Within MACE-MPA-0 (machine-learned potential), BaCdNi2 (R-3m) is found to have a lowest zone-center optical phonon frequency (negative if imaginary) of 51.11 cm-1. As2HKO6 (P2_1/c) was studied in r2SCAN meta-GGA, where its conduction-band effective mass equals 0.56 m0. Within r2SCAN meta-GGA, B2GaOS5Sr (P1) is found to have a formation energy per atom of -1.09 eV atom⁻¹. Within r2SCAN meta-GGA, the (110) surface of O9P3Pr (C222_1) (PrO termination above 2 O) is found to have a surface energy of 0.63 J/m². Within r2SCAN+rVV10, La5Se5S2 (C2/m) is found to have an imaginary part of the interband dielectric function at 3 eV of 1.7 and an imaginary part of the interband dielectric function at 5 eV of 8.6. Within r2SCAN+rVV10, AgBaScSe3 (P2_1/m) is found to have a Se 4p-band center vs. VBM (occupied states) of -2.51 eV. Within r2SCAN meta-GGA, CuRu5Sc6 (Immm) is found to have a σ_abs/V for a small spherical nanoparticle in water at λ = 400–700 nm of 16 μm²/μm³ and a σ_abs/V for a small spherical nanoparticle in water at λ = 700–1350 nm of 7.2 μm²/μm³. Within r2SCAN+rVV10, Cl5FrK4 (Immm) is found to have a principal EFG component Vzz at the Fr site of 18.7 ×10²¹ V/m² and a Fr quadrupolar asymmetry parameter ηQ of 0.43. Within r2SCAN meta-GGA, OsAl2 (I4/mmm) is found to have a conduction-band density-of-states effective mass of 1.7 m0, an effective conduction band density of states (300 K) of 5.6e+19 cm^-3, an energy difference between the first and second conduction bands of 2.05 eV, an effective mass (holes) of 0.24 m0, a DOS effective mass m*_DOS (holes) of 0.68 m0 and an effective density of states in the valence band at 300 K of 1.4e+19 cm^-3. Within HSE06+SOC, AgIn2AsTe2 (I-4m2) is found to have an a-axis Seebeck coefficient αa (undoped, T = 300 K) of -413 μV K⁻¹, an a-axis Seebeck coefficient αa (undoped, T = 600 K) of -229 μV K⁻¹, an a-axis Seebeck coefficient αa (undoped, T = 900 K) of -151 μV K⁻¹, an intrinsic c-axis thermopower at 600 K of -257 μV K⁻¹ and an intrinsic c-axis thermopower at 900 K of -186 μV K⁻¹. LiICl2 (R-3m) was studied in PET-OMat-S (machine-learned potential), where its lowest zone-center optical phonon frequency (negative if imaginary) equals -82.83 cm-1. Fe4MgNiO8 (C2/m) was studied in r2SCAN+U, where its K/μ equals 2.41, its compressional wave velocity equals 7.76 km s⁻¹, its transverse wave speed cT equals 4.01 km s⁻¹, its average elastic wave velocity vm equals 4.49 km s⁻¹, its characteristic Debye temperature Θ equals 611 K and its minimum phonon thermal conductivity equals 1.8 W m⁻¹ K⁻¹. Within r2SCAN+rVV10, melilite-type Ca2MgO7Si2 is found to have a calculated minimum vertical gap between the valence and conduction bands of 5.65 eV. CdInSbTe (R3m) was studied in r2SCAN+rVV10, where its principal EFG component Vzz at the Cd site equals -4.84 ×10²¹ V/m², its Cd quadrupolar asymmetry parameter ηQ equals 0.00, its principal EFG component Vzz at the In site equals 8.02 ×10²¹ V/m², its In quadrupolar asymmetry parameter ηQ equals 0.00, its magnitude of e²qQ/h at the In site equals 150 MHz and its position of the highest-frequency peak in the indium NQR spectrum equals 24.9 MHz. Within r2SCAN+rVV10, IrN2SnSr5 (P4/mmm) is found to have a volume of 27.6 Å³ per atom. C5H3CoN8NaO2 (C2/c) was studied in HSE06 hybrid DFT, where its calculated minimum vertical gap between the valence and conduction bands equals 3.16 eV.